First-principles data

We ran PBE on enargite (Cu$_3$AsS$_4$) and found that its conventional cell volume is 301.5 Å³ and its number of formula units Z is 2. We ran HSE06+D3 on C$_{14}$H$_{12}$Br$_4$ (P$\bar{1}$, #2) and found that its unit cell volume is 379.9 Å³ and its number of atoms in the cell is 30. When NbAu5 (P2/m) is calculated with r2SCAN, the cell volume is 105.9 Å³ and the number of atoms in the cell is 6. When Ag4 Cd1 Fe2 O8 Sn1 (P2/c, #13) is calculated with r2SCAN, the unit cell volume is 434.9 Å³ and the number of atoms in the cell is 32. When Mo1 N2 Ta1 (Imm2, #44) is calculated with r2SCAN, the cell volume V is 83.80 Å³, the number of atoms in the cell is 8 and the volume per atom is 10.47 Å³. When zircon-type LuPO4 (I41/amd) is calculated with r²SCAN, at 300 K with vibrations, the unit cell volume (24 atoms) is 277.4 Å³. We ran r²SCAN+rVV10 on Ac2 Na3 Np1 Te6 (C2/m, #12) and found that its unit-cell volume is 843.8 Å³ and its number of formula units Z is 2. When Ga2 Ge2 S5 (P$\bar{3}$m1, #164) is calculated with LDA, the unit cell volume is 164.6 Å³, the number of formula units Z is 1 and the volume per atom is 18.28 Å³. When aluminium arsenate (Fd$\bar{3}$m, #227) is calculated with HSE06, the cell volume V (Z = 8) is 499.7 Å³ and the volume per atom is 10.41 Å³. When La7Co2Ag2 (Imm2) is calculated with r2SCAN, the volume of the conventional unit cell is 632.5 Å³, the number of formula units Z is 2 and the volume per atom is 28.75 Å³. We ran PBE+D4 on calcium dichloride (Fm$\bar{3}$m, #225) and found that its unit-cell volume is 300.5 Å³ and its number of atoms in the cell is 12. We ran SevenNet-l3i5 (machine-learned potential) on iron thiochromite (Fd$\bar{3}$m, #227) (remark: not the ground state) and found that its volume of the unit cell is 924.6 Å³, its number of formula units Z is 8 and its volume per atom is 16.51 Å³. We ran r2SCAN on Au1 Pb2 Pt2 Y2 (P$\bar{4}$m2, #115) and found that its cell volume V (Z = 1) is 160.9 Å³ and its volume per atom is 22.99 Å³. We ran HSE06 on Li2Se (Fdd2) and found that its unit cell volume (24 atoms) is 416.1 Å³. When Ba1 C1 S3 (Pna2$_1$, #33) is calculated with r²SCAN+rVV10, the unit cell volume is 460.8 Å³, the number of atoms in the cell is 20 and the volume per atom is 23.04 Å³. When Ga2 Pu1 (Fd$\bar{3}$m, #227) is calculated with PBEsol, the unit cell volume is 444.1 Å³ and the number of atoms in the cell is 24. We ran r2SCAN on Mg1 Sc1 Y2 (P4mm, #99) and found that its unit cell volume is 114.0 Å³ and its number of atoms in the cell is 4. When Mn1 Ni2 Tl1 (Fm$\bar{3}$m, #225) is calculated with PBE, the conventional cell volume (16 atoms) is 231.0 Å³. When C2 Co1 N2 S2 (C2/m, #12) is calculated with rVV10 (remark: doubtful), the unit cell volume (14 atoms) is 214.1 Å³. We ran PBE+U on Fe11 O16 Zn1 (P$\bar{4}$m2, #115) and found that its volume of the unit cell (28 atoms) is 318.4 Å³. We ran r2SCAN on Ag3 Zn1 (P4/mmm, #123) and found that its volume of the conventional unit cell is 65.64 Å³, its number of formula units Z is 1 and its volume per atom is 16.41 Å³. We ran r²SCAN+rVV10 on Bi2MgTiO6 (Pc) and found that its unit cell volume (20 atoms) is 244.8 Å³. When YAg3Al (P21/m) is calculated with r2SCAN, the unit cell volume (Z = 2) is 195.7 Å³. When A15 Ti$_3$Ir is calculated with LDA, the cell volume V (Z = 2) is 118.7 Å³. When MoAs2Te2 (P3) is calculated with optB86b-vdW, the unit-cell volume (Z = 7) is 943.9 Å³. When Cl1 S1 V1 (C2/m, #12) is calculated with rev-vdW-DF2, the unit cell volume is 217.9 Å³, the number of formula units Z is 4 and the volume per atom is 18.16 Å³. When As1 K3 S11 Ta2 (Cc, #9) is calculated with SCAN, the volume of the unit cell is 1704 Å³ and the number of atoms in the cell is 68. We ran PET-OMat-S (machine-learned potential) on InGa2N3 (Cmc21) and found that its unit cell volume is 312.9 Å³, its number of atoms in the cell is 24 and its volume per atom is 13.04 Å³. We ran r2SCAN on Fe2 Ga1 (P$\bar{3}$m1, #164) and found that its unit cell volume is 37.14 Å³, its number of formula units Z is 1 and its volume per atom is 12.38 Å³. When Ni2Mn3O8 (P63mc) is calculated with r²SCAN+U, the cell volume (26 atoms) is 263.1 Å³ and the volume per atom is 10.12 Å³. We ran PBEsol on Al1 Cu2 O4 Sc1 (C2/m, #12) and found that its unit cell volume is 180.3 Å³, its number of formula units Z is 2 and its volume per atom is 11.27 Å³. When C15 LaMg2 (Fd-3m) is calculated with PET-MAD-S 1.6 (machine-learned potential), the cell volume is 671.9 Å³, the number of formula units Z is 8 and the volume per atom is 28.00 Å³.